Formula, Space group, Functional, Result
BaIr₂Sn₂, #70, r²SCAN+D3(BJ), volume of the conventional unit cell 998.1 Å³; number of atoms in the cell 40
HfZrCo₂Zn₂, #38, r²SCAN, volume of the conventional unit cell 179.6 Å³; number of atoms in the cell 12
rutile-type VF₂, -, WC, volume of the conventional unit cell (6 atoms) 72.83 Å³; volume per atom 12.14 Å³
ScAu₂Zn₂Ga, #164, r²SCAN, volume of the conventional unit cell 101.5 Å³; number of formula units Z 1
HfTi₃As₂P₂, #156, r²SCAN, volume of the conventional unit cell 135.0 Å³; number of formula units Z 1
In₄PBi₂Sb, #115, MS-B86bl, volume of the conventional unit cell 276.4 Å³; number of formula units Z 1
Cs4IrS2O2, P-1, GGA-PBEsol, volume of the conventional unit cell (9 atoms) 260.0 Å³
MgPd₃, #194, r²SCAN, volume of the conventional unit cell (Z = 2) 122.1 Å³
wurtzite InP, P63mc, r²SCAN+rVV10, volume of the conventional unit cell (Z = 2) 101.9 Å³
Sm2NiSiF2, P63/mmc, r²SCAN, volume of the conventional unit cell (12 atoms) 204.7 Å³
Na₃SbO, #2, r²SCAN, volume of the conventional unit cell (Z = 6) 682.5 Å³
B2NP, R3m, GGA-PBEsol, volume of the conventional unit cell (hexagonal axes) 104.5 Å³; number of atoms in the cell 12; volume per atom 8.709 Å³